Q: What does PET-OMat-S (machine-learned potential) give for LaBiAl$_{2}$O$_{6}$ (P4$_{2}$/mcm, #132)?
A: The volume of the unit cell is 221.3 Å³, the number of formula units Z is 2 and the volume per atom is 11.06 Å³.

Task: estimate the LDA result for TiAgZn$_{2}$ (Fm$\bar{3}$m, #225).
Answer: volume of the unit cell (16 atoms) 227.2 Å³

Q: What does rigid-ion Morse (force field) give for SnGe2O6 (C222)?
A: The volume of the unit cell is 345.6 Å³, the number of atoms in the cell is 18 and the volume per atom is 19.20 Å³.

Q: What does PBE give for WMo3N4 (P63mc)?
A: The volume of the unit cell is 162.9 Å³ and the number of formula units Z is 2.

Q: What does MACE-MPA-0 (machine-learned potential) give for lutetium orthoaluminate (I4/mcm, #140)?
A: The volume of the unit cell is 198.0 Å³ and the number of formula units Z is 4.

Task: estimate the HSE06 result for Hf$_{2}$Zr$_{2}$As (P$\bar{3}$m1, #164).
Answer: volume of the unit cell (5 atoms) 111.4 Å³

Q: What does PBEsol give for CrNi (Pm$\bar{3}$m, #221)?
A: The volume of the unit cell (Z = 1) is 23.15 Å³ and the volume per atom is 11.57 Å³.

Q: What does r2SCAN+U give for CaFe$_{5}$(O$_{2}$)(PO$_{4}$)$_{5}$ (P$\bar{1}$, #2)?
A: The volume of the unit cell (Z = 2) is 761.6 Å³.

Task: estimate the PBEsol result for Ir$_{2}$CuGe (Fm$\bar{3}$m, #225).
Answer: volume of the unit cell (16 atoms) 211.5 Å³

Q: What does PBE give for Li$_{4}$Zn$_{4}$As$_{3}$P (P$\bar{4}$3m, #215)?
A: The volume of the unit cell is 207.0 Å³ and the number of formula units Z is 1.

Q: What does PET-OMAD-S+D3(BJ) (machine-learned potential) give for HfSe$_{2}$BrCl (P1, #1)?
A: The volume of the unit cell is 240.4 Å³ and the number of atoms in the cell is 10.

Task: estimate the r2SCAN result for Ti$_{2}$CoAl$_{3}$ (P$\bar{4}$m2, #115).
Answer: volume of the unit cell (12 atoms) 177.6 Å³ and volume per atom 14.80 Å³

Q: What does r2SCAN give for ZrAgZnC$_{2}$ (I$\bar{4}$m2, #119)?
A: The volume of the unit cell is 189.1 Å³ and the number of atoms in the cell is 10.

Task: estimate the r2SCAN result for PbCrF$_{6}$ (Fm$\bar{3}$m, #225).
Answer: volume of the unit cell 620.4 Å³, number of formula units Z 4 and volume per atom 19.39 Å³

Task: estimate the PBE result for L12 scandium trialuminide (Pm$\bar{3}$m, #221).
Answer: volume of the unit cell 69.21 Å³ and number of formula units Z 1

Q: What does r2SCAN give for strontium dibromide (P$\bar{3}$m1, #164)?
A: The volume of the unit cell is 116.7 Å³ and the number of formula units Z is 1.

Task: estimate the r2SCAN result for Sc$_{2}$ZrRh (P4/mmm, #123).
Answer: volume of the unit cell 80.72 Å³ and number of formula units Z 1

Q: What does MACE-MPA-0 (machine-learned potential) give for CaFeCoSiP (Imm2, #44)?
A: The volume of the unit cell (10 atoms) is 147.3 Å³ and the volume per atom is 14.73 Å³.

Task: estimate the PBE result for Ti$_{2}$PtAu (P4/mmm, #123).
Answer: volume of the unit cell (Z = 1) 65.04 Å³

Q: What does r2SCAN give for CdCrSe$_{2}$ (Cm, #8)?
A: The volume of the unit cell (8 atoms) is 193.0 Å³ and the volume per atom is 24.13 Å³.

Task: estimate the PBEsol result for Mg2SnS3 (Immm).
Answer: volume of the unit cell 238.2 Å³ and number of atoms in the cell 12

Task: estimate the r2SCAN result for NaLiS (P4/nmm).
Answer: volume of the unit cell (Z = 2) 103.9 Å³

Q: What does r2SCAN+rVV10 give for germanium monoselenide (P6$_{3}$/mmc, #194)?
A: The volume of the unit cell is 89.75 Å³ and the number of atoms in the cell is 4.

Task: estimate the PBEsol result for ScBiO$_{3}$ (R32, #155).
Answer: volume of the unit cell (hexagonal axes) 416.2 Å³, number of atoms in the cell 30 and volume per atom 13.87 Å³